| Formula | Space group | System | Theory | Remark | Result |
|---|---|---|---|---|---|
| monoclinic PtS6V2 | C2/m, No. 12 | - | r2SCAN+rVV10 | - | DOS(EF) 0.18 per eV per atom |
| monoclinic ordered CaSe0.2S0.8 | C2/m, No. 12 | temp. 300 K | r2SCAN | - | phonon thermal conductivity in the a direction inside one 100 nm grain 5.9 W/m·K; lattice thermal conductivity κL of an individual 100 nm crystallite along the b axis 7.7 W/m·K; lattice thermal conductivity along the c axis within a single 100 nm grain 5.6 W/m·K |
| hexagonal In2P2Sr | P63/mmc, No. 194 | O-for-P substitution, at the defect's most favorable μ limit | r2SCAN+rVV10 with HSE06 band edges | - | energy of defect formation with the Fermi level at the gap centre 2.10 eV |
| monoclinic CrMnSe4 | C2/m, No. 12 | - | r2SCAN+rVV10 | - | μ_Mn 3.26 μB; μ_Cr 2.73 μB |
| Bi3Fe5O12 | R3c | double counting: following, bands: pbesol, kelvin: 600, wavelength: 633 | PBEsol+DMFT at 600 K with no U on the anions, paramagnetic, at long wavelengths | - | static electronic refractive index (DFT+DMFT) 2.37 |
| trigonal O8PdSrV2 | P-3m1, No. 164 | - | r2SCAN with spin–orbit coupling | - | energy separation of the spin-split valence bands 0.00 meV; α (VB spin splitting) 0.00 eV Å; spin-orbit-induced spin splitting in the conduction band 0.00 meV; conduction-band spin-splitting coefficient α 0.00 eV Å |
| In2O3(110) (bixbyite type)–Re(0001) interface | - | - | r2SCAN+rVV10 | this method failed a lab check: a work of adhesion's change between two substrates | ideal work of separation 2.25 J/m^2; adhesion energy Wad (capped at twice the metal's surface energy) 2.25 J/m^2; contact angle 107 deg |
| Sc2CrVO6 | R3 | - | r2SCAN+U | - | mean Cr spin magnetic moment including the spin polarization it induces 3 μB; mean V spin magnetic moment including the spin polarization it induces 2 μB |